[PET-OMat-S (machine-learned potential)] As2 Ga1 In4 P3 [R3m]: unit-cell volume (hexagonal axes, 30 atoms) = 796.9 Å³
[PET-MAD-S 1.6 (machine-learned potential)] Ge1 Pb2 S1 Te2 [P3m1]: unit-cell volume = 181.8 Å³, number of atoms in the cell = 6
[r2SCAN-L] Ge1 K1 P1 [P3m1]: unit-cell volume (Z = 1) = 75.65 Å³, volume per atom = 25.22 Å³
[DFT-PBE] PdCd3 [Pm-3m]: unit-cell volume (4 atoms) = 77.06 Å³